At the r2SCAN+rVV10 level, C7H16B9N (space group Cc) shows an E above hull of 208 meV per atom, a cohesive energy of 4.70 eV atom⁻¹ and a calculated density of 1.24 g cm⁻³.

At the DFT (r2SCAN) level, BaNiSn3 (space group I4mm) shows an electrical resistivity at 300 K of 21.0 micro-ohm cm.

According to DFT (r2SCAN), Fe2Te3S (space group Pm) has a magnetic moment per atom of 0.04 μ_B/atom.

According to HSE06+BSE, thorianite (thoria) (at 6 GPa) (remark: doubtful) has an Eb (lowest direct exciton) of 0.508 eV and a refractive index n at 589 nm with electron-hole interaction of 2.190. Measurements on ThO2 (Fm-3m) at ambient pressure find a refractive index of 2.17 (at 589 nm).

At the DFT (r2SCAN) level, Y2MnAgC (space group P4/mmm) shows a Néel temperature of 890 K, a mean-field critical temperature of 1320 K, a magnon bandwidth W of 382 meV and a speed of the fastest magnons of 75 km/s.

At the DFT (r2SCAN) level, ScNbC2 (space group P63/mmc) shows a wavelength at the reflectance minimum of 570 nm and a dip reflectivity R_dip of 44 %.

According to DFT (r2SCAN), In8GaSn2 (space group Immm) has an unscreened Drude plasma energy of 6.56 eV, a minimum principal-axis bare plasma energy ħω_p,min of 6.41 eV, an energy of the lowest-lying plasmon of 11.58 eV, a quasi-static Q_LSPR (−ε1/ε2) at 633 nm of 1.7, a fraction of incident sunlight absorbed by an opaque specimen of 13 % and a daylight transmittance of a 10 nm film of 13 %.

At the r2SCAN+U level, MgV2O2F6 (space group P1) (at 600 K) shows an a-axis κph within one 100 nm crystallite of 2.0 W/m-K, a lattice thermal conductivity κL of an individual 100 nm crystallite along the b axis of 2.0 W/m-K and an intragranular κ_lat along the c axis (grain size 100 nm) of 1.3 W/m-K.